{"formula": "La2CaAl", "sg": "P4/mmm", "xc": "OFR2", "conventional cell volume [Å³]": 133.9, "number of atoms in the cell": 4}
{"formula": "TaSiC2", "sg": "P6_3mc, #186", "xc": "AM05", "unit cell volume (Z = 2) [Å³]": 97.21}
{"formula": "NbSr2SbO7", "sg": "Cm, #8", "xc": "DFT (PBEsol)", "conventional cell volume [Å³]": 612.9, "number of formula units Z": 4}
{"formula": "SnScY", "sg": "P4/nmm, #129", "xc": "SevenNet-0 (machine-learned potential)", "cell volume V [Å³]": 161.9, "number of atoms in the cell": 6, "volume per atom [Å³]": 26.98}
{"formula": "NiCdRbF6", "sg": "Imma, #74", "xc": "PBE+U", "cell volume (36 atoms) [Å³]": 555.5, "volume per atom [Å³]": 15.43}
{"formula": "Cu3Ag2Ge", "sg": "R-3m, #166", "xc": "SG4", "volume of the conventional unit cell (hexagonal axes, 18 atoms) [Å³]": 248.5, "volume per atom [Å³]": 13.81}
{"formula": "RhYLiSb", "sg": "F-43m, #216", "xc": "DFT (PBEsol)", "cell volume V [Å³]": 282.5, "number of formula units Z": 4}
{"formula": "K2Mg2Be3F12", "sg": "P213", "xc": "r2SCAN meta-GGA", "cell volume (76 atoms) [Å³]": 957.6}
{"formula": "Cu2HfTe3", "sg": "C2/m", "xc": "r2SCAN+rVV10", "cell volume (24 atoms) [Å³]": 587.5}
{"formula": "Mn2CoFeGe2", "sg": "P-6m2", "xc": "MACE-MPA-0 (machine-learned potential)", "cell volume (Z = 1) [Å³]": 75.39}
{"formula": "Heusler Mn2VGa", "sg": "Fm-3m", "xc": "vdW-DF-cx", "volume of the unit cell [Å³]": 189.8, "number of atoms in the cell": 16}
{"formula": "NiPtSi2", "sg": "Pm, #6", "xc": "DFT (PBEsol)", "cell volume [Å³]": 214.3, "number of atoms in the cell": 16}